Computed values

Compound	Space group	Functional	Lightness (L*)	Redness (a*)	Colour coordinate b*	Chroma C*
Ni5GeP2	Immm, orthorhombic	r2SCAN meta-GGA	78	-2	7	7
intermetallic Nb14MoGa	P4/mmm, tetragonal	r2SCAN meta-GGA	82	4	4	6
ordered SrZnSn0.5Si0.5	P-6m2, hexagonal	r2SCAN meta-GGA	76	-4	12	13
scandium palladium germanide (Sc2Pd2Ge)	C2/c, monoclinic	r2SCAN meta-GGA	76	3	7	7
intermetallic Sr3Cu2Al9	Immm, orthorhombic	r2SCAN meta-GGA	81	1	0.00	1
Zr2Ti2In	I4/mmm	r2SCAN meta-GGA	79	-3	4	5
LaPtAl3	Pnma	r2SCAN meta-GGA	77	1	-1	2
intermetallic CaLaPdSn2	C2/m, monoclinic	r2SCAN meta-GGA	75	-2	2	3